Simulation summary

According to PET-OMat-S (machine-learned potential), Pd10VTi [C2/m] has a unit-cell volume of 360.8 Å³ and a number of formula units Z of 2. According to PBEsol, PdNi3La2As4 [C222] has a unit-cell volume (20 atoms) of 346.3 Å³ and a volume per atom of 17.32 Å³. According to MACE-MPA-0+D3(BJ) (machine-learned potential), anatase hafnium oxide has a unit-cell volume (12 atoms) of 168.6 Å³. At the HSE06 level, HfInNaF6 [P312] shows a unit-cell volume of 172.3 Å³ and a number of atoms in the cell of 9. According to PBEsol, NbZrHfN3 [Imm2] has a unit-cell volume of 134.5 Å³ and a number of atoms in the cell of 12. According to PET-MAD-S 1.6 (machine-learned potential), Ga3AlAs4 [P-4m2] has a unit-cell volume of 182.8 Å³ and a number of atoms in the cell of 8. According to PET-OMat-S (machine-learned potential), Cr4Al5 [I4/mmm] has a unit-cell volume (Z = 2) of 253.9 Å³. At the PBEsol level, MoTiN2 [P-3m1] shows a unit-cell volume (Z = 1) of 38.42 Å³. At the r2SCAN level, CaGe [Cmcm] shows a unit-cell volume (8 atoms) of 197.0 Å³. According to r2SCAN+rVV10, Sr2MgIrO6 [I4/m] has a unit-cell volume (Z = 2) of 242.2 Å³. At the GFN1-xTB (tight binding) level, face-centered cubic palladium shows a unit-cell volume (4 atoms) of 63.21 Å³. At the optB88-vdW level, PtRh [P4/mmm] shows a unit-cell volume of 29.96 Å³, a number of formula units Z of 1 and a volume per atom of 14.98 Å³. According to PET-OMAD-S (machine-learned potential), Ge4Si3C [P3m1] has a unit-cell volume of 150.8 Å³, a number of formula units Z of 1 and a volume per atom of 18.84 Å³. According to r2SCAN+rVV10, HfGeTe4 [Cmc2_1] has a unit-cell volume (Z = 4) of 711.8 Å³. At the MACE-MPA-0 (machine-learned potential) level, Hf3La4O12 [R-3] shows a unit-cell volume (hexagonal axes, Z = 3) of 785.5 Å³ and a volume per atom of 13.78 Å³. At the BEEF-vdW level, iron aluminate spinel shows a unit-cell volume (56 atoms) of 557.8 Å³. According to HSEsol, IrAgRb2Br6 [I4/m] has a unit-cell volume (Z = 2) of 577.6 Å³. At the LDA level, Hf2Ge [I4/mcm] shows a unit-cell volume (Z = 4) of 220.4 Å³. At the r2SCAN level, NaGe3P3 [Pmc2_1] shows a unit-cell volume (Z = 2) of 318.9 Å³. At the PBE level, Zr2V3Fe9P7 [P-6] shows a unit-cell volume (21 atoms) of 259.1 Å³. According to r2SCAN+rVV10, TaNbS4 [P2/m] has a unit-cell volume of 119.9 Å³ and a number of formula units Z of 1. At the MACE-MPA-0 (machine-learned potential) level, ZnAl2P2I2 [C2] shows a unit-cell volume (14 atoms) of 414.4 Å³ and a volume per atom of 29.60 Å³. According to r2SCAN, Fe2BaOS2 [Pmmn] has a unit-cell volume (Z = 2) of 244.0 Å³. According to PBEsol, Sn3Au3K [Pmmn] has a unit-cell volume (14 atoms) of 332.6 Å³.